Calculated properties

Hf₂CoCu₃Al₂ (No. 156), neutral Hf vacancy defect (Vac_Hf) (8-fold site), relative to the pure elements, supercell of 32 atoms by DFT-r2SCAN => defect formation enthalpy ΔHf 3.69 eV
HoWB₄ (No. 55), neutral Ho vacancy defect (Vac_Ho), Ho-rich conditions by DFT-r2SCAN => defect formation enthalpy ΔHf 5.96 eV